Calculations on LaTiTaO₆ in #33 with r²SCAN yield a bandgap (r2SCAN, SOC not included) of 3.45 eV.
Calculations on LiTaCoGa in #216 with r²SCAN yield a bandgap (r2SCAN, SOC not included) of 1.23 eV.
Calculations on Ca₄Ta₂O₉ in #176 with r²SCAN yield a bandgap (r2SCAN, SOC not included) of 5.07 eV.
With r²SCAN, we obtain for C₃H₃F₃NNaO₃S in #62 a bandgap (r2SCAN, SOC not included) of 6.44 eV.
Calculations on SbPoBr in P3m1 with r²SCAN yield a bandgap (r2SCAN, SOC not included) of 0.45 eV.
With r²SCAN, we obtain for InVO4 in I41/amd a bandgap (r2SCAN, SOC not included) of 3.01 eV.